First-principles data

Compound & Space group & Functional & ΔEf [eV/atom] \\
\hline
PdIrO₂ & R3̄m, rhombohedral & PBEsol & -0.38 \\